r²SCAN gives Y₂ZnO₄ in C2/m a V_zz(Zn) of -15.7 ×10²¹ V/m², an EFG asymmetry (Zn) of 0.07, an absolute value of the nuclear quadrupole coupling constant of zinc of 46.2 MHz and a highest Zn NQR frequency of 13.8 MHz.

r²SCAN+rVV10 gives Fr2KLuCl6 in Fm-3m a V_zz(Fr) of 0.00 ×10²¹ V/m², a V_zz(K) of 0.00 ×10²¹ V/m², a V_zz(Lu) of 0.00 ×10²¹ V/m², a V_zz(Cl) of 3.13 ×10²¹ V/m², an EFG asymmetry (Cl) of 0.00 and an absolute value of the nuclear quadrupole coupling constant of chlorine of 6.18 MHz.